According to r2SCAN+rVV10, Mo₂Ti₂S₃Te₅ (#156) has a unit cell volume (12 atoms) of 280.4 Å³ and a volume per atom of 23.36 Å³.

According to HSEsol, BaAs₂S₄ (#9) has a unit cell volume (Z = 4) of 739.5 Å³.

At the PBE level, Sm₃O₄Br (#123) shows a unit cell volume of 150.6 Å³ and a number of atoms in the cell of 8.

According to PBEsol, Ga2AsSb (R3m) has a unit cell volume (hexagonal axes) of 614.8 Å³, a number of formula units Z of 6 and a volume per atom of 25.62 Å³.

At the SevenNet-0 (machine-learned potential) level, Ca₃Al₂GaSi₂TaO₁₄ (#5) shows a unit cell volume (Z = 2) of 573.8 Å³.

At the PBE+D3(BJ) level, AlPN2 (P-6m2) shows a unit cell volume (4 atoms) of 48.76 Å³.

According to r2SCAN+U+rVV10, BiV3O6 (Pbcm) has a unit cell volume of 449.6 Å³ and a number of formula units Z of 4.

At the mBEEF level, BaCaLa₂Cu intermetallic (#123) shows a unit cell volume of 199.7 Å³, a number of formula units Z of 1 and a volume per atom of 39.94 Å³.